Compound	Theory	Remark	Result	measured
trigonal La2O2S (01-11) deposited on monoclinic BiVO4 (11-1)	r²SCAN+rVV10 with HSE06 band edges	-	valence band offset of La2O2S with respect to BiVO4 0.80 eV; conduction band offset of La2O2S with respect to BiVO4 1.74 eV	-
perovskite GdScO3 (001) deposited on orthorhombic SrZrO3 (001)	r²SCAN+rVV10 with HSE06 band edges	4f levels left out	valence band offset of GdScO3 with respect to SrZrO3 0.50 eV; conduction band offset of GdScO3 with respect to SrZrO3 1.48 eV	-
Fm-3m ZrO2(110) on Fd-3m Lu2Ti2O7(110)	r²SCAN+rVV10 with HSE06 band edges	-	valence band offset of ZrO2 with respect to Lu2Ti2O7 0.34 eV; conduction band offset of ZrO2 with respect to Lu2Ti2O7 1.07 eV	-
P-62m SrP(10-10) on Fd-3m Si(100)	r²SCAN+rVV10 with HSE06 band edges	-	valence band offset of SrP with respect to Si 0.000245 eV; conduction band offset of SrP with respect to Si 0.0204 eV	-
P63/mmc LiO(11-20) on R3m RbIO3(11-20), fit 2	r²SCAN+rVV10 with HSE06 band edges	-	valence band offset of LiO with respect to RbIO3 0.445 eV; conduction band offset of LiO with respect to RbIO3 1.22 eV	-
tetragonal Sr2ZnN2 (001) deposited on orthorhombic CaTiO3 (010)	r²SCAN+rVV10 with HSE06 band edges	-	valence band offset of Sr2ZnN2 with respect to CaTiO3 1.52 eV; conduction band offset of Sr2ZnN2 with respect to CaTiO3 -0.78 eV	-
cubic Si (110) deposited on cubic GaP (110)	r²SCAN+rVV10 with HSE06 band edges	-	valence band offset of Si with respect to GaP 0.35 eV; conduction band offset of Si with respect to GaP -0.74 eV	the interface of GaP with Si: conduction band offset = 0.1 eV (in size, film, (111) face, MBE-grown Si/GaP(111) heterojunction, C-V profiling); the interface of Si with GaP: valence band offset = 0.8 eV (in size, photoemission)
rhombohedral LiCoO2 (10-14) deposited on cubic InP (100), lattice match 2	r²SCAN+rVV10 with HSE06 band edges	-	valence band offset of LiCoO2 with respect to InP -1.71 eV; conduction band offset of LiCoO2 with respect to InP 1.16 eV	-
tetragonal ZnSnP2 (110) deposited on cubic SiGe (110)	r²SCAN+rVV10 with HSE06 band edges	not checked against measurements	valence band offset of ZnSnP2 with respect to SiGe -0.64 eV	-
hexagonal MoSe2 (0001) deposited on orthorhombic BaPdS2 (010)	r²SCAN+rVV10 with HSE06 band edges	-	valence band offset of MoSe2 with respect to BaPdS2 -0.384 eV; conduction band offset of MoSe2 with respect to BaPdS2 -0.185 eV	-
orthorhombic RuSb2 (010) deposited on rhombohedral CdCl2 (0001)	r²SCAN+rVV10 with HSE06 band edges	-	valence band offset of RuSb2 with respect to CdCl2 3.53 eV; conduction band offset of RuSb2 with respect to CdCl2 -0.810 eV	-
rock-salt LiF (100) deposited on cubic BaSnO3 (100)	r²SCAN+rVV10 with HSE06 band edges	-	valence band offset of LiF with respect to BaSnO3 -2.68 eV; conduction band offset of LiF with respect to BaSnO3 6.58 eV	-
cubic AlP (110) deposited on tetragonal Ga2AsP (100) [zincblende (110)]	hybrid DFT (HSE06)	not checked against measurements	valence band offset of AlP with respect to Ga2AsP -0.99 eV; conduction band offset of AlP with respect to Ga2AsP -0.49 eV	-
cubic TiNiSn (110) deposited on monoclinic BaBiO3 (10-1)	r²SCAN+rVV10 with HSE06 band edges	-	valence band offset of TiNiSn with respect to BaBiO3 0.15 eV; conduction band offset of TiNiSn with respect to BaBiO3 0.16 eV	-
P63/mmc K3Bi(0001) on Fm-3m Cs2ZrCl6(111), fit 2	r²SCAN+rVV10 with HSE06 band edges	-	valence band offset of K3Bi with respect to Cs2ZrCl6 4.39 eV; conduction band offset of K3Bi with respect to Cs2ZrCl6 -0.359 eV	-
enargite-type Cu3PSe4 (110) deposited on orthorhombic ScAlN2 (010) [wurtzite (10-10)]	r²SCAN+rVV10 with HSE06 band edges	-	valence band offset of Cu3PSe4 with respect to ScAlN2 1.23 eV; conduction band offset of Cu3PSe4 with respect to ScAlN2 -1.91 eV	-